* F6Li3U [Cmcm, #63], compare: mixture: PBEsol volume in PBEsol 10.47 Å³ per atom, formation energy in PBEsol -3.039 eV per atom, largest moment on an atom in PBEsol 2.50 μB
* Cu2Ti [Cmcm, #63], compare: mixture: PBEsol volume in PBEsol 12.84 Å³ per atom, formation energy in PBEsol -0.121 eV per atom, largest moment on an atom in PBEsol 0.00 μB